DFT results

| crystal | space group | case | theory | remark | result |
|---|---|---|---|---|---|
| orthorhombic ZnAlON | #26 | holes | r2SCAN + SOC | - | Seebeck coefficient α for a doping density of 1e+18/cm³ at 900 K 748 μV/K; Seebeck coefficient α for a doping density of 1e+19/cm³ at 900 K 550 μV/K; Seebeck coefficient α for a doping density of 1e+20/cm³ at 900 K 353 μV/K; Seebeck coefficient α for a doping density of 1e+21/cm³ at 900 K 166 μV/K |
| orthorhombic LiAlS2 | #33 | - | Boltzmann equation in r2SCAN | - | off-diagonal fraction κOD/κL at 300 K (BTE, r2SCAN) 1.00 %; max-to-min anisotropy ratio of the phonon thermal conductivity at 300 K from r²SCAN BTE calculations 1.18; lattice thermal conductivity along the least conductive direction at 300 K (BTE, r2SCAN) 15.63 W/mK; mean phonon Γ/ω at 300 K (r2SCAN BTE) 0.90 %; isotropic average of the lattice thermal conductivity at 300 K at the r2SCAN level 16.89 W/mK |
| orthorhombic MgHfTi | #63 | - | DFT-r2SCAN | - | hafnium 5d occupation number per atom 3.3; occupied Hf 5d band centre relative to EF -1.77 eV; titanium 3d occupation number per atom 3.0; occupied Ti 3d band centre relative to EF -1.48 eV |
| AgGaTeSe | I212121 | - | r2SCAN+rVV10 | - | silver 4d occupation number per atom 9.9; Ag 4d-band center vs. VBM (occupied states) -3.60 eV; gallium 4s occupation number per atom 1.1; Ga 4s-band center vs. VBM (occupied states) -7.33 eV; gallium 4p occupation number per atom 1.8; tellurium 5s occupation number per atom 1.7 |
| orthorhombic Ti3MoW2Ge2Si | #38 | - | r2SCAN-L | - | average volume per atom 15.5 Å³ per atom |
| rhombohedral Y3Sc2 | #166 | - | DFT-r2SCAN | - | average QTAIM atomic volume of Y 30.0 Å3; average QTAIM atomic volume of Sc 28.6 Å3 |
| Sc10PdAg3 | P63/mmc | - | DFT-r2SCAN | - | scandium 3d occupation number per atom 1.8; occupied Sc 3d band centre relative to EF -1.12 eV; palladium 4d occupation number per atom 9.2; occupied Pd 4d band centre relative to EF -4.38 eV; silver 4d occupation number per atom 9.7; occupied Ag 4d band centre relative to EF -5.32 eV |
| monoclinic C10H13ClN4O | #9 | - | r2SCAN+rVV10 | - | principal EFG component Vzz at the O site -15.8 ×10²¹ V/m²; ηQ(O) 0.06; modulus of the oxygen nuclear quadrupole coupling e²Qq/h 9.79 MHz; highest pure quadrupole resonance frequency of oxygen 2.94 MHz; principal EFG component Vzz at the Cl site 33.6 ×10²¹ V/m²; ηQ(Cl) 0.20 |
| hexagonal Sc4SiB4S | #187 | - | DFT-r2SCAN | - | magnetization M 0.00 μB/atom |
| (100) monoclinic Hg2P3Cl surface | #15 | Hg-terminated, with P beneath, from the bulk band edges | DFT-r2SCAN | - | surface ionization potential 5.59 eV |
| triclinic Lu3Y5O12 | #1 | - | DFT-HSE06 | - | calculated bandgap 5.56 eV |
| Ba3Mg3Pd3ZnCd2 | Cm | - | DFT-PBEsol | - | mean density of states in a window of roughly ±0.4 eV centred on EF 0.552 states/eV per atom; GH 16.50 GPa; polycrystalline Young's modulus (Hill) 43.25 GPa; maximum zone-centre vibrational frequency of the computational cell 280.7 cm⁻¹; mixing energy relative to BaMgPdZn and BaMgPdCd in the R3m structure 1.259 meV per atom; Poisson's ratio from the Hill-averaged bulk and shear moduli 0.310 |
| Sr2Rh3ZnGa4 | P-4m2 | - | DFT-r2SCAN | - | incompressibility 93 GPa |
| hexagonal Hf4InAsN2 | #187 | - | DFT-r2SCAN | - | lightness in the CIE L*a*b* color space 77; a* 0.00; b* (CIELAB color) 1; chroma (C*ab) 1 |
| monoclinic SrNiSi | #12 | - | DFT-r2SCAN | - | calculated bandgap 0.00 eV |
| tetragonal Ga2BiP | #122 | - | r2SCAN+rVV10 | - | effective mass of electrons 0.03 m0 |
| rooseveltite (BiAsO4) | - | O-site Cl (Cl_O), Wyckoff 4e, x = 0.16, y = 0.5, z = 0.24 | DFT-HSE06 | - | (1+/1-) level relative to the valence band maximum 3.24 eV; (1+/1-) level's depth below the conduction band minimum 1.58 eV |
| triclinic AgMn(SeO4)2 | #2 | - | DFT-r2SCAN | - | conduction-band density-of-states effective mass 9.8 m0; effective density of states in the conduction band at 300 K 7.7e+20 cm⁻³; splitting between the lowest CB and the next like-spin CB 1.08 eV; hole eff. mass 5.6 m0; density of states effective mass of holes 6.1 m0; 300 K effective density of valence-band states NV 3.8e+20 cm⁻³ |
| orthorhombic CaTiO3 | #62 | interstitial Ca (Ca_i) | DFT-HSE06 | By its imaginary polar vibration the perfect crystal would distort at 0 K, and these numbers are for the undistorted form | (2+/1+) level relative to the valence band maximum 3.92 eV; (2+/1+) level's depth below the conduction band minimum 0.00 eV; (1+/0) level relative to the valence band maximum 3.92 eV; (1+/0) level's depth below the conduction band minimum 0.00 eV |
| orthorhombic C3H6MnN4O4 | #29 | - | r2SCAN+rVV10 shifted to the HSE06 gap | - | refractive index n along [100] at λ = 589 nm 1.72; refractive index at 589 nm for light polarized along b 1.71; refractive index nc at 589 nm 1.56 |
| monoclinic K2HfBr6 | #14 | - | r2SCAN+rVV10 | - | ΔE_hull 0.0 meV per atom; cohesive energy (E_coh) 3.76 eV atom⁻¹; ρ_calc 4.24 g/cm^3; formation energy per atom including spin-orbit coupling -1.823 eV atom⁻¹ |
| cubic ScPd3 (110) deposited on cubic ZnS (110) | - | - | r2SCAN+rVV10 with HSE06 band edges | this method failed a lab check: a barrier's change between two metals on one substrate | Schottky barrier Φn 1.63 eV; Schottky barrier Φp 1.77 eV |
| rhombohedral NaAl2TaO6 | #148 | - | HSE06+BSE | - | binding energy E_bind of the lowest momentum-direct exciton 1.461 eV; lowest optically allowed excitonic transition energy 4.925 eV; refractive index n at 589 nm with electron-hole interaction 2.028 |
| monoclinic Ba4AsNI2 | #10 | - | r2SCAN+rVV10 shifted to the HSE06 gap | - | refractive index at 589 nm for light polarized along b 2.65; refractive index (589 nm, 9° from c) 2.69; refractive index at 589 nm nearly normal to the bc plane 2.73 |